Within r²SCAN with HSE06 band edges, a native erbium interstitial (Er$_{i}$) in erbium pyrogermanate (P4$_{1}$2$_{1}$2) (Δμ at the growth limit of lowest defect ΔH$_{f}$) is found to have a formation energy ΔE$_{f}$ with the Fermi level at the center of the bandgap of 2.99 eV.
Ag3NbBr2Cl6 (C2/m) was studied in r²SCAN+rVV10, where its chlorine 3p band centre (filled states only, valence band top at zero) equals -3.48 eV.
Within r²SCAN, IrTi$_{6}$N (P$\bar{1}$) is found to have a real part ε$_{1}$ of the complex permittivity for 633 nm light of 3.5 and an imaginary permittivity ε″ at 633 nm of 26.
IrMnHf$_{2}$ (Fm$\bar{3}$m) was studied in r²SCAN, where its lightness (L*) equals 77, its a* coordinate in CIELAB color space equals -2, its CIELAB yellow-blue coordinate b* equals -2 and its CIE 1976 a,b chroma equals 3.
Within HSE, WB2 (R-3m) is found to have an E$_{f}$ of -0.35 eV/atom.
Al2MnNiRh2Ti2 (P-4m2) was studied in r²SCAN, where its bare Drude plasma energy equals 3.19 eV, its minimum Drude plasma frequency over polarization directions equals 3.02 eV, its lowest plasmon energy equals 17.60 eV, its solar absorptance of an opaque sample equals 48 %, its visible light transmittance of a 10 nm film equals 17 % and its spectral extent of optical hyperbolicity equals 0.00 eV.
Within r²SCAN, Sr3Rh2Au2Ge4 (Immm) is found to have an imaginary part of the dielectric constant due to interband transitions at 3 eV of 8.8 and an imaginary part of the dielectric constant due to interband transitions at 5 eV of 8.0.
Ga$_{2}$ZnMgCa (I$\bar{4}$m2) was studied in r²SCAN, where its n(Zn 3d) per atom summed over filled states equals 10, its E$_{F}$-referenced center of mass of the occupied Zn 3d partial DOS equals -7.21 eV, its n(Ga 4s) per atom summed over filled states equals 1.4, its E$_{F}$-referenced center of mass of the occupied Ga 4s partial DOS equals -6.36 eV, its n(Ga 4p) per atom summed over filled states equals 3.3 and its E$_{F}$-referenced center of mass of the occupied Ga 4p partial DOS equals -2.12 eV.
PuPbSr$_{2}$O$_{6}$ (P2$_{1}$/c) was studied in r²SCAN, where its splitting between the top valence band and the next same-spin band equals 0.00 eV.
Within HSE, GaRbBr$_{3}$ (P2$_{1}$/c) is found to have a calculated bandgap energy of 4.35 eV.
Within r²SCAN, Sc5Si2Bi (I4/mcm) is found to have a n(Sc 3d) per atom summed over filled states of 1.9, an E$_{F}$-referenced center of mass of the occupied Sc 3d partial DOS of -1.59 eV, a n(Si 3p) per atom summed over filled states of 3.3, an E$_{F}$-referenced center of mass of the occupied Si 3p partial DOS of -2.62 eV, a n(Bi 6s) per atom summed over filled states of 1.6 and an E$_{F}$-referenced center of mass of the occupied Bi 6s partial DOS of -11.73 eV.
Within HSE06+BSE, powellite (calcium molybdate) ((001) plane strained biaxially by +1%) is found to have a binding energy E$_{bind}$ of the lowest momentum-direct exciton of 1.396 eV, a spectral position of the lowest-energy bright exciton of 3.812 eV and a real part of the complex refractive index at 589 nm with excitonic effects of 2.102. Experiment gives unstrained CaMoO4 (powellite, tetragonal, I41/a) a refractive index of 1.974 (at 589 nm).